Calculated properties

Formula	Space group	Theory	Result
Co2PdPt4Cu	P4mm	r2SCAN meta-GGA	Co 3d projected DOS at the Fermi level (states/eV per Co atom) 1.17; Pd 4d projected DOS at the Fermi level (states/eV per Pd atom) 0.94; Pt 5d projected DOS at the Fermi level (states/eV per Pt atom) 0.60; Cu 3d projected DOS at the Fermi level (states/eV per Cu atom) 0.31
Ni9WSb2	P4/mmm	r2SCAN meta-GGA	W 5d projected DOS at the Fermi level (states/eV per W atom) 1.52; Ni 3d projected DOS at the Fermi level (states/eV per Ni atom) 0.77; Sb 5s projected DOS at the Fermi level (states/eV per Sb atom) 0.030; Sb 5p projected DOS at the Fermi level (states/eV per Sb atom) 0.48
CoVTi	Cmcm	r2SCAN meta-GGA	Ti 3d projected DOS at the Fermi level (states/eV per Ti atom) 0.72; V 3d projected DOS at the Fermi level (states/eV per V atom) 0.77; Co 3d projected DOS at the Fermi level (states/eV per Co atom) 0.27
Sn5Co2La4	C2/m	r2SCAN meta-GGA	La 5d projected DOS at the Fermi level (states/eV per La atom) 0.40; La 4f projected DOS at the Fermi level (states/eV per La atom) 0.051; Co 3d projected DOS at the Fermi level (states/eV per Co atom) 0.47; Sn 5s projected DOS at the Fermi level (states/eV per Sn atom) 0.013; Sn 5p projected DOS at the Fermi level (states/eV per Sn atom) 0.14